Calculated properties

Co<sub>2</sub>Ag<sub>2</sub>Ni intermetallic (space group I4mm, tetragonal) by r2SCAN meta-GGA (remark: doubtful: it relaxed to a cell whose proportions differ from the given one's by over 8%) -> unit cell volume 135.2 Å³, number of atoms in the cell 10
barium tin arsenide BaSnAs<sub>2</sub> (space group I4/mcm, tetragonal) by r²SCANh -> unit cell volume (Z = 4) 457.1 Å³, volume per atom 28.57 Å³